Computed values

compound	space group	system	functional	result	experiment
LiMn(CO$_{3}$)$_{2}$	P$\bar{1}$	for T = 300 K	r2SCAN+U	lattice thermal conductivity (κ$_{l}$) along [100] 7.7 W/(m K); κ$_{lat}$ (b axis) 5.5 W/(m K); c-axis lattice thermal conductivity 4.1 W/(m K)	-
La$_{2}$Ti$_{2}$O$_{5}$Se$_{2}$	C2/m	for T = 300 K	DFT-r2SCAN	lattice thermal conductivity (κ$_{l}$) along [100] 4.2 W/(m K); κ$_{lat}$ (b axis) 4.4 W/(m K); c-axis lattice thermal conductivity 2.2 W/(m K)	-
Ba3SrCa2Te6	C2/m	at 300 K	r2SCAN+rVV10	lattice thermal conductivity (κ$_{l}$) along [100] 4.5 W/(m K); κ$_{lat}$ (b axis) 4.3 W/(m K); c-axis lattice thermal conductivity 4.2 W/(m K)	-
Y$_{4}$N$_{2}$Se$_{2}$S	C2/m	for T = 600 K	DFT-r2SCAN	κ$_{lat}$ 3.1 W/(m K); isotopically pure lattice thermal conductivity 3.1 W/(m K); lattice thermal conductivity at a grain size of 100 nm 2.3 W/(m K); lattice thermal diffusivity 1.7 mm²/s; isochoric heat capacity Cv 1.79 MJ/(m³ K); anharmonic phonon linewidth as a percentage of phonon frequency (weighted by heat capacity) 2.5	-
Ca$_{3}$N$_{2}$ (tricalcium dinitride)	C2/m	for T = 300 K	DFT-r2SCAN	κ$_{lat}$ 3.0 W/(m K); isotopically pure lattice thermal conductivity 3.0 W/(m K); lattice thermal conductivity at a grain size of 100 nm 2.6 W/(m K); lattice thermal diffusivity 1.4 mm²/s; isochoric heat capacity Cv 2.08 MJ/(m³ K); anharmonic phonon linewidth as a percentage of phonon frequency (weighted by heat capacity) 4.2	-
RbZrS$_{2}$F	P2$_{1}$/m	for T = 300 K	r2SCAN+rVV10	lattice thermal conductivity (κ$_{l}$) along [100] 1.1 W/(m K); κ$_{lat}$ (b axis) 3.1 W/(m K); c-axis lattice thermal conductivity 0.59 W/(m K)	-
zincblende gallium(III) antimonide	-	for T = 300 K	r2SCAN+rVV10	κ$_{lat}$ 38 W/(m K); isotopically pure lattice thermal conductivity 39 W/(m K); lattice thermal conductivity at a grain size of 100 nm 11 W/(m K); lattice thermal diffusivity 27 mm²/s; isochoric heat capacity Cv 1.39 MJ/(m³ K); anharmonic phonon linewidth as a percentage of phonon frequency (weighted by heat capacity) 0.48	thermal conductivity = 33 W/(m K) (zincblende, 298 K)
Fe$_{2}$WO$_{6}$	Pbcn	for T = 600 K	r2SCAN+U	lattice thermal conductivity (κ$_{l}$) along [100] 2.7 W/(m K); κ$_{lat}$ (b axis) 2.1 W/(m K); c-axis lattice thermal conductivity 3.4 W/(m K)	-
orthorhombic barium silicide	-	for T = 600 K	DFT-r2SCAN	lattice thermal conductivity (κ$_{l}$) along [100] 0.70 W/(m K); κ$_{lat}$ (b axis) 0.84 W/(m K); c-axis lattice thermal conductivity 0.78 W/(m K)	-
ordered HfSe$_{1.5}$S$_{0.5}$	Pmn2$_{1}$	for T = 600 K	r2SCAN+rVV10	κ$_{lat}$ 3.4 W/(m K); isotopically pure lattice thermal conductivity 3.4 W/(m K); lattice thermal conductivity at a grain size of 100 nm 2.3 W/(m K); lattice thermal diffusivity 2.1 mm²/s; isochoric heat capacity Cv 1.64 MJ/(m³ K); anharmonic phonon linewidth as a percentage of phonon frequency (weighted by heat capacity) 5.3	-
Ba$_{2}$Hf$_{3}$O$_{8}$	C2/m	for T = 600 K	DFT-r2SCAN	κ$_{lat}$ 2.8 W/(m K); isotopically pure lattice thermal conductivity 2.8 W/(m K); lattice thermal conductivity at a grain size of 100 nm 2.2 W/(m K); lattice thermal diffusivity 1.2 mm²/s; isochoric heat capacity Cv 2.38 MJ/(m³ K); anharmonic phonon linewidth as a percentage of phonon frequency (weighted by heat capacity) 4.9	-
Mg$_{2}$FeRuO$_{6}$	R3	for T = 600 K	r2SCAN+U	κ$_{lat}$ 5.2 W/(m K); isotopically pure lattice thermal conductivity 5.2 W/(m K); lattice thermal conductivity at a grain size of 100 nm 3.9 W/(m K); lattice thermal diffusivity 1.4 mm²/s; isochoric heat capacity Cv 3.73 MJ/(m³ K); anharmonic phonon linewidth as a percentage of phonon frequency (weighted by heat capacity) 3.0	-